formula	space group	functional	result
RhTlRbCl6	#149	r²SCAN+rVV10	mean Bader charge (Rb) 0.88 e; mean Bader charge (Tl) 0.98 e; mean Bader charge (Rh) 1.08 e; mean Bader charge (Cl) -0.49 e
B8 aluminum arsenide	-	DFT (r2SCAN)	mean Bader charge (Al) 2.00 e; mean Bader charge (As) -2.00 e
Al2ZnAu8	#12	DFT (r2SCAN)	mean Bader charge (Au) -0.57 e; mean Bader charge (Zn) 0.64 e; mean Bader charge (Al) 1.98 e
Ta3Sr2KO10	#123	DFT (r2SCAN)	mean Bader charge (K) 0.91 e; mean Bader charge (Sr) 1.64 e; mean Bader charge (Ta) 2.97 e; mean Bader charge (O) -1.31 e
Ti3PdZn4	P4/mmm	DFT (r2SCAN)	mean Bader charge (Ti) 1.10 e; mean Bader charge (Pd) -0.64 e; mean Bader charge (Zn) -0.66 e
TiRu4Sn3	I4/mmm	DFT (r2SCAN)	mean Bader charge (Ti) 1.48 e; mean Bader charge (Ru) -0.82 e; mean Bader charge (Sn) 0.60 e
UTl2O2S2	#12	r²SCAN+rVV10	mean Bader charge (Tl) 0.70 e; mean Bader charge (U) 2.65 e; mean Bader charge (O) -0.99 e; mean Bader charge (S) -1.03 e
ZrScNS	#160	DFT (r2SCAN)	mean Bader charge (Sc) 1.60 e; mean Bader charge (Zr) 1.83 e; mean Bader charge (N) -2.03 e; mean Bader charge (S) -1.40 e
C18H18ClN3O4	#1	r²SCAN+rVV10	mean Bader charge (C) 0.31 e; mean Bader charge (H) 0.14 e; mean Bader charge (O) -1.22 e; mean Bader charge (N) -0.99 e; mean Bader charge (Cl) -0.23 e
VTi2Sb	#131	DFT (r2SCAN)	mean Bader charge (Ti) 0.72 e; mean Bader charge (V) 0.26 e; mean Bader charge (Sb) -1.70 e
Sr3ZrV2O9	C2	r²SCAN+U	mean Bader charge (Sr) 1.63 e; mean Bader charge (Zr) 2.60 e; mean Bader charge (V) 2.22 e; mean Bader charge (O) -1.33 e
Bi3ScO7	C2221	DFT (r2SCAN)	mean Bader charge (Bi) 2.13 e; mean Bader charge (Sc) 2.13 e; mean Bader charge (O) -1.22 e